When orthorhombic Eu$_2$OI$_2$ (Ibam) is calculated with r2SCAN+rVV10, the total magnetization is 14.0 μB per formula unit.

We ran r²SCAN on monoclinic Tm$_2$MoO$_6$ (C2/c) (remark: 4f moments left out) and found that its net moment per formula unit is 0.00 μB.

We ran PBEsol+SOC on tetragonal V$_2$Fe$_3$Al (P4/mmm) (remark: other calculations of this phase find no net moment) and found that its net magnetic moment is 0.75 μB/formula unit.

When hexagonal Ti$_2$V$_3$N$_5$ (P$\bar{6}$m2) is calculated with mTASK (remark: another spin order may be lower), the magnetic moment is 2.06 μB per formula unit.